tetragonal CaZr(AsO₄)₂ (I-4m2, No. 119) by r2SCAN → E_hull 9 meV per atom, E_coh 5.40 eV atom⁻¹, mass density 4.58 g cm⁻³
Ti2Nb3Te4 (C2/m) by r2SCAN → volume 21.9 Å³ per atom
KNaTl2Br8 (I-4) by r²SCAN+rVV10 → DOS-weighted average of E − E_VBM over occupied Br 4p states -1.18 eV
rhombohedral ScSiSe₃ (R-3, No. 148), point defect Cl_Se, at the chemical potential limit most favorable to the defect by r²SCAN+rVV10 with HSE06 band edges → formation energy ΔEf with the Fermi level at the center of the bandgap 0.78 eV
ErYCl3 (C2/m) by r²SCAN+rVV10 shifted to the HSE06 gap (remark: 4f levels left out) → computed blueshift of the absorption onset from the bandgap 0.11 eV, photon energy at which the direct absorption coefficient reaches 10 μm⁻¹ 1.52 eV, coefficient of direct absorption for 589 nm light 32 per μm, maximum theoretical PV efficiency for a 0.5-micrometer-thick absorber (direct absorption only) 30.1 %
Nb3Al2N (P4132) by r2SCAN → dω/dP of the highest-frequency phonon 5.2 cm-1/GPa, mode Grüneisen parameter of the highest-frequency phonon 1.79, minimum mode Grüneisen parameter γ_min (ω ≥ 50 cm-1) 1.2, bulk modulus B 207 GPa
monoclinic Bi₂MgO₄ (C2/m, No. 12), point defect Pb_Bi by HSE06 (remark: further charges may be stable) → (1+/1-) defect level above the top of the valence band 0.97 eV, (1+/1-) defect level below the bottom of the conduction band 2.26 eV
monoclinic Cu₇MgGe₈O₂₄ (P2/m, No. 10) by PBEsol → E_form -1.32 eV atom⁻¹
rhombohedral ordered In₀.₅Ga₁.₅O₃ (R3, No. 146) by r2SCAN → mass density 6.71 g cm⁻³, E_compound − E_competing phases 41 meV per atom, E_coh 4.75 eV atom⁻¹
MoWAl10 (P312), 1 + 1 superlattice by r2SCAN → E_form -0.23 eV atom⁻¹
hexagonal Ti₄PbC₂Se (P-6m2, No. 187), in the Zr₄PbC₂Se lattice by LDA → computed electronic band gap 0.00 eV
orthorhombic Y₂MgNi₂ (Immm, No. 71) by r2SCAN → color coordinate L* 79, a* (CIELAB colour) -1, CIELAB b* (+ yellow, − blue) 4, chroma C* 4